First-principles data

Within DFT (PBE), VPt2Pd in P21/m is found to have a unit cell volume of 237.8 Å³ and a number of formula units Z of 4.
LaOI (lanthanum oxyiodide) in P4/nmm was studied in DFT (PBEsol), where its unit cell volume (6 atoms) equals 155.8 Å³ and its volume per atom equals 25.97 Å³.
PtNiB2 in Pmn21, #31 was studied in hybrid DFT (HSE06), where its cell volume V (Z = 2) equals 76.33 Å³.
Within hybrid DFT (HSE06), Sr<sub>2</sub>NiO<sub>3</sub>F in P4/nmm is found to have a unit-cell volume of 185.4 Å³ and a number of formula units Z of 2.
Within DFT (r2SCAN), ZrTe in P-6m2 is found to have a unit cell volume (2 atoms) of 48.53 Å³.
MgSc2Ge2 in P4/mbm was studied in DFT (PBEsol), where its volume of the unit cell (Z = 2) equals 188.7 Å³.
Within DFT (r2SCAN), Mn<sub>3</sub>CoNi<sub>2</sub> in C2/m is found to have a unit cell volume of 145.3 Å³ and a number of atoms in the cell of 12.
Within r2SCAN+rVV10, Pr<sub>2</sub>Rh<sub>2</sub>Cd in P4/mbm is found to have a volume of the conventional unit cell of 225.5 Å³, a number of formula units Z of 2 and a volume per atom of 22.55 Å³.
AuHfO<sub>3</sub> in Pmmm was studied in DFT (r2SCAN), where its unit cell volume (10 atoms) equals 145.6 Å³.
Sr<sub>2</sub>CuFeO<sub>3</sub>S in P4/nmm was studied in DFT (PBEsol), where its unit cell volume (Z = 2) equals 228.6 Å³.
MgBe<sub>3</sub>O<sub>4</sub> in P3m1 was studied in DFT (r2SCAN), where its unit-cell volume equals 64.48 Å³ and its number of formula units Z equals 1.
Within DFT (PBE), AuCu3-type MgPd<sub>3</sub> is found to have a unit-cell volume of 62.46 Å³ and a number of formula units Z of 1.
Tl<sub>3</sub>NbS<sub>4</sub> in I-43m was studied in r2SCAN+rVV10, where its conventional cell volume (Z = 2) equals 445.4 Å³.
Within rev-vdW-DF2, Sn<sub>2</sub>ZnO<sub>3</sub> in P4mm is found to have a cell volume V (12 atoms) of 210.7 Å³ and a volume per atom of 17.56 Å³.
Within r2SCAN+rVV10, ScCrTaO7 in P1 is found to have a unit cell volume (20 atoms) of 254.8 Å³ and a volume per atom of 12.74 Å³.
K<sub>2</sub>SnCl<sub>2</sub>I<sub>4</sub> in C2/m was studied in DFT (r2SCAN), where its unit cell volume equals 682.4 Å³ and its number of formula units Z equals 2.